Compound	Space group	Theory	Result
rutile ZnF$_{2}$	-	r2SCAN	volume of the conventional unit cell (Z = 2) 69.18 Å³; volume per atom 11.53 Å³
VTaO$_{5}$	P$\bar{1}$, No. 2	vdW-DF-C09	cell volume (14 atoms) 152.6 Å³
SnCu$_{4}$Pd	F$\bar{4}$3m, No. 216	MACE-MPA-0 (machine-learned potential)	unit cell volume 338.2 Å³; number of atoms in the cell 24
α-GeTe	R3m	PET-MAD-S 1.6 (machine-learned potential)	unit cell volume (hexagonal axes, Z = 3) 167.0 Å³; volume per atom 27.84 Å³
C15 Ir$_{2}$Y	-	r2SCAN	volume of the unit cell (Z = 8) 429.4 Å³
Ga$_{2}$TiHf$_{3}$Si$_{4}$	Cm, No. 8	BEEF-vdW	volume of the conventional unit cell 331.5 Å³; number of atoms in the cell 20
CuPt$_{2}$Ag	Pmmm, No. 47	LDA	unit cell volume (4 atoms) 57.00 Å³
TiURb$_{2}$O$_{6}$	P4mm, No. 99	r2SCAN	unit-cell volume (10 atoms) 145.4 Å³
PtLi	P$\bar{6}$m2, No. 187	BLYP	unit cell volume 29.23 Å³; number of atoms in the cell 2
HfSnO4	P-3m1	optB88-vdW	unit-cell volume (Z = 1) 82.95 Å³
RuYSi	P$\bar{6}$m2, No. 187	vdW-DF2	volume of the unit cell 63.06 Å³; number of atoms in the cell 3; volume per atom 21.02 Å³
ZnLiAs	P6$_{3}$mc, No. 186	r2SCAN	unit cell volume (6 atoms) 99.48 Å³; volume per atom 16.58 Å³
CsRbLi2Te2	P4mm	OFR2	unit cell volume 195.3 Å³; number of formula units Z 1
La7Rh3	P63mc	r2SCAN	cell volume 588.0 Å³; number of atoms in the cell 20
Ni$_{3}$Pd$_{2}$PtMnFe	Pm, No. 6	r2SCAN	unit cell volume 105.0 Å³; number of atoms in the cell 8
NiCu4Au2	I4/mmm	r2SCAN	conventional cell volume 197.5 Å³; number of formula units Z 2
Co$_{7}$Ti$_{6}$	R$\bar{3}$m, No. 166	MACE-MPA-0 (machine-learned potential)	cell volume (hexagonal axes) 510.8 Å³; number of atoms in the cell 39
BaNaSeF	P4/nmm, No. 129	optB88-vdW	volume of the unit cell (8 atoms) 195.1 Å³
PbMg5Se4Te2	P3m1	r2SCAN	conventional cell volume (Z = 1) 366.8 Å³
PtNiSc$_{2}$	Amm2, No. 38	r2SCAN	cell volume V (Z = 2) 141.0 Å³
FeNiO$_{3}$	R32, No. 155	PET-OMat-S (machine-learned potential)	unit cell volume (hexagonal axes) 304.5 Å³; number of atoms in the cell 30
WTl$_{4}$O$_{5}$	P$\bar{1}$, No. 2	HSE06	cell volume V 400.8 Å³; number of formula units Z 2; volume per atom 20.04 Å³
As	Pm$\bar{3}$m, No. 221	PBEsol	cell volume V 19.51 Å³; number of atoms in the cell 1
Al$_{2}$Cu$_{2}$O$_{5}$	R$\bar{3}$m, No. 166	r2SCAN	cell volume V (hexagonal axes, Z = 3) 273.5 Å³
ScSbO$_{4}$	Cmmm, No. 65	LDA	volume of the conventional unit cell 137.2 Å³; number of formula units Z 2; volume per atom 11.43 Å³
Cs3Al3OSe4S	P-1	r2SCAN	volume of the unit cell (Z = 2) 785.5 Å³
SrCaIrPtSn4	Amm2	HSE06	unit cell volume 374.9 Å³; number of formula units Z 2
Ge$_{7}$C	P3m1, No. 156	MACE-MPA-0 (machine-learned potential)	conventional cell volume (16 atoms) 330.5 Å³
Ca4MgTe5	R-3m	PBEsol	unit-cell volume (hexagonal axes, Z = 3) 900.9 Å³
AlAuMg	F$\bar{4}$3m, No. 216	PBE	cell volume V 242.8 Å³; number of formula units Z 4
In$_{3}$P$_{2}$As	I$\bar{4}$m2, No. 119	PBE	conventional cell volume (12 atoms) 329.6 Å³; volume per atom 27.47 Å³
Ni$_{6}$Ru$_{3}$WMo$_{2}$	C2/m, No. 12	vdW-DF2	volume of the conventional unit cell 329.0 Å³; number of formula units Z 2